Simulation summary

formula	space group	theory	remark	total spin moment per formula unit [μB]
Mn3Si2	R-3m	DFT (PBEsol)	another spin order may be lower	2.92
Ir7Co	I4/mmm	DFT (PBEsol)	-	0.00
CdZn3S4	P-43m	r2SCAN meta-GGA	-	0.00
Pb2Ta2O7	Cmmm	r2SCAN+rVV10	-	0.00
Mg2CdV2O8	P2_1/c	r2SCANh	-	0.00
Li5NiN2	P2/m	r2SCAN meta-GGA	-	0.00
Hf3GaC2	P63/mmc	r2SCAN meta-GGA	-	0.00
Tl2I3O3	Cm	r2SCAN+rVV10	-	0.00
Ba3Fe2ZnO9	P-3m1	vdW-DF2	-	6.09
VPtTe4	P-3m1	LDA (VWN)	another spin order may be lower	1.50
NpAuHg	P63/mmc	r2SCAN meta-GGA	-	0.00
U2Pt	Pnma	r2SCAN meta-GGA	-	0.00
CuMg2AlTe4	Pmn2_1	r2SCAN+rVV10	-	0.00
SbSeI	Pnma	r2SCAN+rVV10	-	0.00
Co5Cu2Ag7	P4/mmm	DFT (PBEsol)	another spin order may be lower	8.65
AgMo2O6	Pm	r2SCAN meta-GGA	-	0.00
SrNiO3	Pm-3m	r2SCAN meta-GGA	-	1.19
K7Cu2F11	I4/mmm	r2SCAN meta-GGA	the magnetic order is undecided	2.0
La3Ni5P	Imma	DFT (PBE)	-	0.00
TaTe4	P4/nbm	r2SCAN+rVV10	the magnetic order is undecided	0.24
Rb2S3	Cmc2_1	r2SCAN+rVV10	-	0.00
HfTa4As5	R3m	r2SCAN+rVV10	-	0.00
ScTiCo2	Fm-3m	r2SCAN meta-GGA	-	1.06
Mg4FeO5	C2/m	r2SCAN+U	-	0.00